First-principles data

formula; space group; case; theory; result
rhombohedral Sc₄Au₃In; R3̄m; at 3 GPa; LDA+SOC; DOS near E_F (about ±0.2 eV) 0.834 states/eV per atom
monoclinic Ag₂Cu₂Cl₇; C2/m; -; HSE; calculated energy gap 0.42 eV